Y2Pt3GaSi4 (P-4m2)
functional: r2SCAN meta-GGA
states at the Fermi level: 0.30 per eV per atom